Simulation summary

LaCu2GaSn (P4/nmm) by DFT-r2SCAN → reflectivity at 450 nm 44 %, reflectivity at 550 nm 46 %, reflectivity at 633 nm 50 %, reflectivity at 650 nm 50 %
Cm2ReO5 (I4/m) by DFT-r2SCAN → size of the spin moment μS per curium atom with spin-orbit interaction included 6.22 Bohr magnetons
cubic antiperovskite Ca3SbN by DFT-r2SCAN → magnetic moment 0.00 μB per atom
Sc5 Si2 Sn2 (Cmce) by DFT-r2SCAN → electronic DOS at the Fermi energy 0.35 per eV per atom
Al3.778Bi0.222C3 (R-3m), substitutionally disordered alloy by DFT-r2SCAN (remark: The cell didn't keep the structure that is given, since its atoms moved up to 1.0 Å from their sites, so its values are those of a distorted form) → average Al–C bond length 2.06 Å, average Bi–C bond length 2.42 Å
Ga1 O3 Sc1 (C2/m), wavelength: 193, thickness: 2000, diameter: 50, bias: 3, gap: HSE06, bands: semilocal, electron mobility: 60 by AMSET (on r²SCAN's bands) (remark: with an input set by hand) → hole drift mobility in the photodiode 4.4 cm²/(V s)
Heusler LuPd2Sn by DFT-r2SCAN → electronic DOS at the Fermi energy 0.40 per eV per atom
As3 La2 Rh4 Y1 (P-4m2) by DFT-r2SCAN → 400–700 nm absorption cross section per volume of a sphere in water in the small-particle limit 11 μm²/μm³, 700–1350 nm absorption cross section per volume of a sphere in water in the small-particle limit 4.5 μm²/μm³
Ga3 Ge2 Sc3 Zn1 (P-62m) by DFT-r2SCAN → 3d orbital population per Sc atom (occupied states) 2.0, centre of gravity of the occupied Sc 3d states with respect to the Fermi energy -2.21 eV, 3d orbital population per Zn atom (occupied states) 9.9, centre of gravity of the occupied Zn 3d states with respect to the Fermi energy -8.31 eV, 4s orbital population per Ga atom (occupied states) 1.2, centre of gravity of the occupied Ga 4s states with respect to the Fermi energy -7.02 eV
Sc4PdPt2 (I4/mmm) by DFT-PBEsol → G 38 GPa, Young's modulus 103 GPa
Bi1 O1 Se1 (I4/mmm) by DFT-r2SCAN → mass density 8.14 g/cm3, E_hull (compound itself excluded from the hull) 39 meV atom⁻¹, E_coh 3.38 eV atom⁻¹
ordered Cs0.2Rb0.8Cl (Immm) by DFT-r2SCAN (remark: without LO-TO splitting) → highest Γ-point phonon frequency 152 cm^-1
Cu1 Mn1 S3 Sr1 (P21/m) by DFT-HSE06 → theoretical band gap Eg 0.00 eV
Ga8 Rh3 Y3 (Immm) by DFT-r2SCAN → specific surface energy of the easiest face in its most favourable termination 1.17 J m⁻², work function Φ for the most stable facet and termination 4.26 eV
Cl1 Na1 O2 (C2/c), uniaxial strain ε = -0.5% along [001] by DFT-PBEsol → lowest zone-centre optic mode frequency (negative when imaginary) 67.18 cm^-1, mean high-frequency relative permittivity 2.685, polarization-averaged long-wavelength refractive index 1.639
ScPt (110)/potassium fluoride (100) interface, fit 2 by r²SCAN+rVV10 (remark: this method failed a lab check: work of separation) → interfacial work of separation 0.684 J m⁻²
C2H8Br3CdN (P21/c) by DFT-HSE06 → theoretical band gap Eg 4.67 eV
Ag1 Al1 Se4 Sn1 (I-4) by r²SCAN+rVV10 → average on-site force constant of Ag 51 N/m, average on-site force constant of Al 167 N/m, average on-site force constant of Sn 194 N/m, average on-site force constant of Se 124 N/m
Ag1 Au5 Zn6 (Cmmm) by DFT-r2SCAN → N(EF) with SOC 0.23 per eV per atom
LiMn2(PO4)2·2H2O (P1) by r²SCAN+U shifted to the HSE06 gap → theoretical absorption edge offset above Eg 0.03 eV, absorption threshold for vertical transitions at α = 10 μm⁻¹ 4.30 eV, direct contribution to the absorption coefficient at 589 nm 0.00 per μm, ideal solar cell efficiency η (thickness L = 0.5 μm, direct absorption) 7.3 %
Hf2Si2N2O5 glass, Na interstitial defect, averaged over sites by DFT-r2SCAN (remark: the same calculation in HSE06 failed its lab check in oxides; a learned potential made the glass) → donor level (1+/0) above Ev 2.91 eV
C10H9O3N2Cl·H2O (P1) by r²SCAN+rVV10 → valence-band separation Ev1 − Ev2 0.21 eV
Y3Mg3CuGe2 (P-62m) by DFT-r2SCAN → average net Bader charge per Y atom 1.54 e, average net Bader charge per Mg atom 1.40 e, average net Bader charge per Cu atom -3.54 e, average net Bader charge per Ge atom -2.64 e
Er1 H1 O5 S1 (P21/c) by DFT-r2SCAN (remark: 4f levels left out) → distance to the convex hull 0.0 meV atom⁻¹, mass density 5.40 g/cm3